First-principles data

[r2SCAN] FeAs4 (C2221): maximum thickness-shear-mode (TSM) coupling coefficient k² = 0.3 %, maximum e_31,f of a clamped film = 0.36 C m⁻², maximum piezoelectric energy-harvesting figure of merit (FOM) = 0.45 GPa
[r2SCAN] EuZnIO6 (P312): valence-band effective DOS at 300 K = 1.6e+20 cm^-3, energy offset ΔE to the next same-spin valence band = 0.08 eV, energy spacing ΔE between the α- and β-spin valence-band tops = 0.19 eV
[AMSET without the carriers' screening of phonons (r2SCAN's bands fitted to HSE06's, with spin-orbit coupling)] NaCuIn2Te4 (I-4), temperature: 600, bands: hse06, carriers: holes, doping: 19: AMSET-calculated hole mobility μ_h at 600 K = 24 cm² V⁻¹ s⁻¹, μ_h (AMSET, 600 K, second-best axis) = 23 cm² V⁻¹ s⁻¹, relative contribution of polar optical phonons to hole scattering in the pure crystal at 600 K = 95 %, intrinsic hole–polar-phonon scattering rate at 600 K = 93.6 per ps, hole drift mobility μ computed using AMSET at a carrier density of 10¹⁹ cm⁻³ and 600 K = 20 cm² V⁻¹ s⁻¹, σ (p = 10¹⁹ cm⁻³, 600 K, AMSET) = 33 S/cm
[r2SCAN with HSE06 band edges] delafossite CuScO2 (R-3m), Cu vacancy, in the growth that favours it most: defect formation energy of the 0 charge state for E_F at the valence band edge = 2.03 eV, defect formation energy of the -1 charge state for E_F at the valence band edge = 2.06 eV